- Mg4PtSn [C2/c, no. 15]: r²SCAN mean Bader charge on magnesium atoms 1.46 e, mean Bader charge on platinum atoms -3.06 e, mean Bader charge on tin atoms -2.77 e
- GdOI [P4/nmm, no. 129]: r²SCAN+rVV10 in-plane electron effective mass m*ab 2.9 m₀